DFT results

[PBEsol] ordered Ga0.5Al0.5Sb in P3m1: wavenumber of the lowest-lying optical phonon at the Brillouin zone centre (negative if imaginary) = 40.68 cm^-1, average linear CTE at 300 K = 4.727 ppm/K, α_⊥c(300 K) = 4.640 ppm/K, CTE ∥ c at 300 K = 4.901 ppm/K, average Grüneisen parameter at 300 K = 0.559, C_p(300 K) = 46.68 J/(mol K)
[r²SCAN] glassy Zr69W19B7P5 (at.%) (remark: a learned potential made the glass): DOS at E_F = 0.91 per eV per atom, bare Sommerfeld coefficient = 2.5 ×10⁻⁴ k_B/K per atom